Simulation summary

Crystal, Symmetry, Method, Result
wurtzite BAs, P63mc, GFN1-xTB (tight binding), conventional cell volume (Z = 2) 52.25 Å³
CuAg₃Si₂Se₆, P1, PET-OMat-S (machine-learned potential), conventional cell volume (Z = 1) 292.6 Å³
Ba₂Fe₂OSe₂Cl₂, I4/mmm, CHGNet 0.3.0 (machine-learned potential), conventional cell volume 413.0 Å³; number of formula units Z 2
ScW2Mo8, C2/m, DFT (r2SCAN), conventional cell volume (Z = 2) 352.2 Å³
Li₃Pd, I4/mmm, DFT (PBEsol), conventional cell volume (8 atoms) 113.5 Å³
Ta5Al3, P-4m2, DFT (r2SCAN), conventional cell volume 136.4 Å³; number of atoms in the cell 8
InGaScAlO₆, Cm, DFT (PBE), conventional cell volume 244.3 Å³; number of formula units Z 2
lead chromate, Cmmm, PET-OMat-S (machine-learned potential), conventional cell volume (12 atoms) 146.3 Å³
PrSnH, Cmcm, DFT (r2SCAN), conventional cell volume 245.4 Å³; number of atoms in the cell 12
AgLiTa₂O₆, R3, MS2, "conventional cell volume (hexagonal axes, 30 atoms) 344.9 Å³; volume per atom 11.50 Å³"
ScPdCu₃Ni, R3m, DFT (PBEsol), "conventional cell volume (hexagonal axes, 18 atoms) 234.1 Å³"
LaLuCo₂Si₂, Imma, hybrid DFT (HSE06), conventional cell volume (24 atoms) 444.9 Å³
SiSn, Imm2, DFT-LDA, conventional cell volume 313.2 Å³; number of formula units Z 6; volume per atom 26.10 Å³
lead selenide, R3m, PET-MAD-S 1.6 (machine-learned potential), "conventional cell volume (hexagonal axes, 18 atoms) 638.6 Å³"
Al3Ge5Si2As2, P-4m2, DFT (r2SCAN), conventional cell volume (12 atoms) 270.1 Å³
Ga₃AlP₃As, R3m, MACE-MPA-0 (machine-learned potential), conventional cell volume (hexagonal axes) 515.6 Å³; number of formula units Z 3
Sc₂InGaN₄, P2/m, hybrid DFT (HSE06), conventional cell volume (8 atoms) 89.52 Å³; volume per atom 11.19 Å³
BaGeOsO6, P312, DFT (r2SCAN), conventional cell volume 131.0 Å³; number of atoms in the cell 9; volume per atom 14.55 Å³
RbCoO2, R-3m, DFT (PBE), "conventional cell volume (hexagonal axes, Z = 3) 148.1 Å³"
HfZrMo₄O₁₆, C2/m, rev-vdW-DF2, conventional cell volume 658.1 Å³; number of atoms in the cell 44
GeSiTe2, R3m, DFT (r2SCAN), conventional cell volume (hexagonal axes) 321.6 Å³; number of formula units Z 3
Na₃Sc₂TiTe₆, C2/m, r2SCAN+rVV10, conventional cell volume (24 atoms) 670.3 Å³
TiNb3O6, P6322, r2SCAN+U, conventional cell volume (Z = 2) 232.0 Å³
CaZnSi₂O₆ clinopyroxene, -, DFT (r2SCAN), conventional cell volume 444.0 Å³; number of atoms in the cell 40